Rb3Mn2GeBr9 (P-3m1, #164); r²SCAN+U+rVV10 shifted to the HSE06 gap; long-wavelength limit of the optical refractive index n_∞: 1.99; high-frequency relative permittivity: 3.96; index of refraction at 589 nm: 2.08; zero-frequency electronic birefringence Δn(0): 0.004; refractive-index anisotropy at 589 nm: 0.010; Abbe coefficient: 14
HgZnS2 (Pmn21), (100) surface, 9.8 Å film; PET-MAD-S 1.6 (machine-learned potential); surface energy per unit area: 0.34 J/m²
PtRhCu2 (Fm-3m, #225); PBEsol+SOC; density of states N(E) averaged over approximately E_F ± 0.2 eV: 1.599 states/eV per atom; maximum local spin moment: 0.236 Bohr magnetons; largest orbital moment magnitude on any atom: 0.029 Bohr magnetons
TaV3Pd4 (Fmm2, #42); r2SCAN meta-GGA; calculated bandgap: 0.00 eV